DFT results

compound & symmetry & functional & remark & result \\
\hline
rhombohedral InY3N4 & R-3m, rhombohedral & DFT (PBEsol) & - & cell volume V (hexagonal axes, Z = 3) 331.8 Å³ \\
Cr3FeB2 & Fdd2 & DFT (PBE) & - & unit-cell volume (48 atoms) 439.2 Å³ \\
MgTaBi & P4/nmm & LAK & - & cell volume (Z = 2) 140.6 Å³; volume per atom 23.43 Å³ \\
Sn3O4 & Pbam & SevenNet-0 (machine-learned potential) & doubtful: it relaxed to a cell whose proportions differ from the given one's by over 8% & volume of the conventional unit cell (14 atoms) 236.0 Å³ \\
trigonal In2Ti4BO & P-3m1, trigonal & DFT (PBEsol) & - & volume of the unit cell (Z = 1) 119.9 Å³ \\
hexagonal TiZr2O6 & P-62m, hexagonal & r2SCAN meta-GGA & - & unit cell volume 84.33 Å³; number of atoms in the cell 9; volume per atom 9.370 Å³ \\
matlockite-type BaFCl & - & DFT (PBE) & - & conventional cell volume (6 atoms) 143.5 Å³ \\
Pb7STe6 & R-3m & MACE-MPA-0 (machine-learned potential) & - & unit cell volume (hexagonal axes) 1436 Å³; number of atoms in the cell 42 \\
monoclinic Ni3Ti2As4 & Pm, monoclinic & r²SCAN+rVV10 & - & unit cell volume (72 atoms) 1049 Å³; volume per atom 14.57 Å³ \\
monoclinic C8H20Cl4Se2Sn & P21/c, monoclinic & PET-OMAD-S+D3(BJ) (machine-learned potential) & - & unit-cell volume 774.4 Å³; number of atoms in the cell 70 \\
CdMnTe2 & P-3m1 & r2SCAN meta-GGA & - & volume of the conventional unit cell (Z = 1) 106.8 Å³ \\
trigonal Zn8I2O15 & P-31m, trigonal & r2SCAN meta-GGA & - & unit cell volume (25 atoms) 266.0 Å³ \\
rhombohedral AlTi2C & R3m, rhombohedral & r²SCAN+D3(BJ) & - & unit cell volume (hexagonal axes) 163.7 Å³; number of formula units Z 3; volume per atom 13.64 Å³ \\
orthorhombic MoVB3 & Cmcm, orthorhombic & DFT (PBEsol) & - & unit cell volume 174.0 Å³; number of formula units Z 4 \\
monoclinic Sc6SiTe4S & C2/m, monoclinic & DFT-LDA & - & volume of the conventional unit cell 526.0 Å³; number of formula units Z 2 \\
trigonal Nb3Si5C8 & P3m1, trigonal & PET-OMAD-S (machine-learned potential) & - & unit cell volume (Z = 1) 187.8 Å³ \\
trigonal Ir4Zr2Li3Te12 & P-3m1, trigonal & r²SCAN+D4 & - & volume of the unit cell 1022 Å³; number of atoms in the cell 42; volume per atom 24.34 Å³ \\
Zr2VN3 & P-3m1 & MACE-MPA-0 (machine-learned potential) & - & volume of the unit cell 66.74 Å³; number of formula units Z 1 \\
rhombohedral Ge5SiN8 & R-3m, rhombohedral & DFT (PBEsol) & - & cell volume V (hexagonal axes) 406.1 Å³; number of formula units Z 3; volume per atom 9.669 Å³ \\
V4N & Pm-3m & DFT (PBEsol) & - & unit cell volume (Z = 1) 58.59 Å³; volume per atom 11.72 Å³ \\
orthorhombic Ru2ThP2 & Pnma, orthorhombic & r2SCAN meta-GGA & - & unit cell volume 328.6 Å³; number of atoms in the cell 20 \\
tetragonal NiCo3Mn4 & P4/mmm, tetragonal & PET-OMat-S (machine-learned potential) & - & volume of the unit cell 94.57 Å³; number of atoms in the cell 8 \\
rhombohedral Sn4Cu3 & R-3m, rhombohedral & r2SCAN meta-GGA & - & cell volume V (hexagonal axes, Z = 3) 421.1 Å³ \\
orthorhombic AlIn2P2As & Imm2, orthorhombic & PET-OMAD-S (machine-learned potential) & - & volume of the unit cell (Z = 2) 293.6 Å³ \\
triclinic AuCaF5 & P-1, triclinic & r2SCAN meta-GGA & - & unit-cell volume (Z = 1) 118.7 Å³ \\
rutile-type WO2 & - & DFT (PBEsol) & - & unit cell volume 65.97 Å³; number of formula units Z 2 \\
monoclinic Mo2CrK3O6 & C2/m, monoclinic & HSE06 hybrid DFT & not the ground state; doubtful: the cell isn't fully relaxed & cell volume V (Z = 2) 303.4 Å³; volume per atom 12.64 Å³ \\
trigonal Mg2CaSb2O8 & P-3, trigonal & DFT (PBEsol) & - & unit-cell volume (13 atoms) 209.5 Å³ \\
orthorhombic ZnMg2Te3 & Cmc21, orthorhombic & r2SCAN meta-GGA & - & unit cell volume 767.5 Å³; number of atoms in the cell 24 \\
rock-salt ScN & - & DFT (PBE) & - & unit-cell volume 91.89 Å³; number of formula units Z 4 \\
tetragonal BeCuAgSiTe4 & I-4, tetragonal & HSE06 hybrid DFT & - & unit cell volume (Z = 2) 426.7 Å³ \\
trigonal VMnInF6 & P312, trigonal & r2SCAN meta-GGA & - & unit cell volume (9 atoms) 149.4 Å³; volume per atom 16.60 Å³ \\